Computed values

tetragonal TiNb4Ir5 (P4/mmm, No. 123)
functional: r2SCAN
density of states at the Fermi level with spin-orbit coupling: 0.69 per eV per atom
cohesive energy including spin-orbit coupling: 6.86 eV per atom

W2CrB2 (P4/mbm)
functional: r2SCAN
density of states at the Fermi level with spin-orbit coupling: 0.48 per eV per atom
cohesive energy including spin-orbit coupling: 6.57 eV per atom

tetragonal Sc2RhPt9 (P4/mmm, No. 123)
functional: r2SCAN
density of states at the Fermi level with spin-orbit coupling: 0.95 per eV per atom
cohesive energy including spin-orbit coupling: 5.67 eV per atom

tetragonal MgAu3Al2 (P4/mmm, No. 123)
functional: r2SCAN
density of states at the Fermi level with spin-orbit coupling: 0.27 per eV per atom

tetragonal Ba2Mg4GaSn3 (P-4m2, No. 115)
functional: r2SCAN
density of states at the Fermi level with spin-orbit coupling: 0.41 per eV per atom

orthorhombic DySnGe (Cmcm, No. 63)
functional: r2SCAN
density of states at the Fermi level with spin-orbit coupling: 0.40 per eV per atom

tetragonal HfZn2Sn (P4/mmm, No. 123)
functional: r2SCAN
density of states at the Fermi level with spin-orbit coupling: 0.30 per eV per atom

trigonal Sr3Rh2Pd2Sb4 (P-3m1, No. 164)
functional: r²SCAN+rVV10
density of states at the Fermi level with spin-orbit coupling: 0.51 per eV per atom

tetragonal La2ScPd3Sn4 (P-4m2, No. 115)
functional: r2SCAN
density of states at the Fermi level with spin-orbit coupling: 0.40 per eV per atom

triclinic CrTa2Te6 (P-1, No. 2)
functional: r²SCAN+rVV10
density of states at the Fermi level with spin-orbit coupling: 0.27 per eV per atom

stannite Cu2CdSnTe4
functional: r²SCAN+rVV10
density of states at the Fermi level with spin-orbit coupling: 0.006 per eV per atom

tetragonal AgAuIn4 (P4/mmm, No. 123)
functional: r2SCAN
density of states at the Fermi level with spin-orbit coupling: 0.33 per eV per atom

tetragonal Y2Pt3ZnGa4 (P-4m2, No. 115)
functional: r2SCAN
density of states at the Fermi level with spin-orbit coupling: 0.51 per eV per atom

orthorhombic La3FeBi (Amm2, No. 38)
functional: r²SCAN+rVV10
density of states at the Fermi level with spin-orbit coupling: 0.65 per eV per atom

monoclinic U4Pd11Ga20 (C2/m, No. 12)
functional: r2SCAN
density of states at the Fermi level with spin-orbit coupling: 0.42 per eV per atom

Y4Rh2Ir (R-3m)
functional: r2SCAN
density of states at the Fermi level with spin-orbit coupling: 0.48 per eV per atom
cohesive energy including spin-orbit coupling: 5.52 eV per atom

LaPtZn2Ga (Imm2)
functional: r2SCAN
density of states at the Fermi level with spin-orbit coupling: 0.64 per eV per atom

monoclinic CrVTe4 (C2/m, No. 12)
functional: r²SCAN+rVV10
density of states at the Fermi level with spin-orbit coupling: 0.43 per eV per atom

monoclinic Y2Ir2Al3 (C2/m, No. 12)
functional: r2SCAN
density of states at the Fermi level with spin-orbit coupling: 0.44 per eV per atom
cohesive energy including spin-orbit coupling: 5.48 eV per atom

tetragonal BaRh2GaSn (I4mm, No. 107)
functional: r2SCAN
density of states at the Fermi level with spin-orbit coupling: 0.38 per eV per atom

orthorhombic MnRhPdPt (Pmmm, No. 47)
functional: r2SCAN
density of states at the Fermi level with spin-orbit coupling: 0.86 per eV per atom

monoclinic Hf2V4Ga3N3 (C2/c, No. 15)
functional: r2SCAN
density of states at the Fermi level with spin-orbit coupling: 0.41 per eV per atom

rhombohedral Sc3TaFe8 (R3m, No. 160)
functional: r2SCAN
density of states at the Fermi level with spin-orbit coupling: 0.34 per eV per atom
cohesive energy including spin-orbit coupling: 4.86 eV per atom

Ir5CuZn6 (Cmmm)
functional: r2SCAN
density of states at the Fermi level with spin-orbit coupling: 0.52 per eV per atom
cohesive energy including spin-orbit coupling: 3.90 eV per atom